Simulation summary

K4CdAs2 (R-3m) was studied in HSE06 + spin-orbit coupling, where its undoped Seebeck coefficient at 900 K in the density-of-states scattering model equals -657 μV/K.

Within r2SCAN + spin-orbit coupling, Hf2Mg3N6Ti (C2/m, No. 12) (remark: The undoped crystal's own electrons and holes change the coefficient by 10 μV/K or more up to 10¹⁸ per cm³ at 900 K, and the second set's often at heavier doping and lower temperature too. Those values hang on the gap, and on giving electrons and holes the same relaxation time. r2SCAN usually makes a gap too narrow. HSE06 gives these bands a gap of 1.73 eV) is found to have an undoped Seebeck coefficient at 600 K in the density-of-states scattering model of -315 μV/K and an undoped Seebeck coefficient at 900 K in the density-of-states scattering model of -286 μV/K.

Within r2SCAN + spin-orbit coupling, ZnGa2Te4 (P-42m) (remark: The undoped crystal's own electrons and holes change the coefficient by 10 μV/K or more up to 10¹⁸ per cm³ at 900 K, and the second set's often at heavier doping and lower temperature too. Those values hang on the gap, and on giving electrons and holes the same relaxation time. r2SCAN usually makes a gap too narrow. HSE06 gives these bands a gap of 1.08 eV) is found to have an undoped Seebeck coefficient at 600 K in the density-of-states scattering model of -499 μV/K and an undoped Seebeck coefficient at 900 K in the density-of-states scattering model of -361 μV/K.

Within r2SCAN + spin-orbit coupling, Ga5P3Se3 (Pmm2) (remark: The undoped crystal's own electrons and holes change the coefficient by 10 μV/K or more up to 10¹⁸ per cm³ at 900 K, and the second set's often at heavier doping and lower temperature too. Those values hang on the gap, and on giving electrons and holes the same relaxation time. r2SCAN usually makes a gap too narrow. HSE06 gives these bands a gap of 1.58 eV) is found to have an undoped Seebeck coefficient at 600 K in the density-of-states scattering model of -865 μV/K and an undoped Seebeck coefficient at 900 K in the density-of-states scattering model of -567 μV/K.

Pd3PtS4 (P42/m, No. 84) was studied in r2SCAN + spin-orbit coupling (remark: The undoped crystal's own electrons and holes change the coefficient by 10 μV/K or more up to 10¹⁹ per cm³ at 300 K, up to 10²⁰ at 600 K and up to 10²⁰ at 900 K, and the second set's often at heavier doping and lower temperature too. Those values, of which some even have their sign reversed, hang on the gap, and on giving electrons and holes the same relaxation time. r2SCAN usually makes a gap too narrow. HSE06 gives these bands a gap of 0.76 eV), where its undoped Seebeck coefficient at 300 K in the density-of-states scattering model equals -168 μV/K, its undoped Seebeck coefficient at 600 K in the density-of-states scattering model equals -128 μV/K and its undoped Seebeck coefficient at 900 K in the density-of-states scattering model equals -101 μV/K.

Cu2MgSe4Ti (I-42m, No. 121) was studied in HSE06 + spin-orbit coupling, where its undoped Seebeck coefficient at 900 K in the density-of-states scattering model equals -560 μV/K.

K4BeAs2 (R-3m) was studied in r2SCAN + spin-orbit coupling (remark: The undoped crystal's own electrons and holes change the coefficient by 10 μV/K or more up to 10¹⁸ per cm³ at 900 K, and the second set's often at heavier doping and lower temperature too. Those values hang on the gap, and on giving electrons and holes the same relaxation time. r2SCAN usually makes a gap too narrow. HSE06 gives these bands a gap of 1.55 eV; The holes are so heavy that they may hop rather than move in bands, which the calculation assumes), where its undoped Seebeck coefficient at 900 K in the density-of-states scattering model equals -692 μV/K.

BaBi4O6Br2 (I4/mmm) was studied in r2SCAN + spin-orbit coupling (remark: The undoped crystal's own electrons and holes change the coefficient by 10 μV/K or more up to 10²¹ per cm³ at 300 K, up to 10²¹ at 600 K and up to 10²¹ at 900 K, and the second set's often at heavier doping and lower temperature too. Those values, of which some even have their sign reversed, hang on the overlap, and on giving electrons and holes the same relaxation time. r2SCAN can close a real gap), where its undoped Seebeck coefficient at 300 K in the density-of-states scattering model equals -74 μV/K, its undoped Seebeck coefficient at 600 K in the density-of-states scattering model equals -95 μV/K and its undoped Seebeck coefficient at 900 K in the density-of-states scattering model equals -86 μV/K.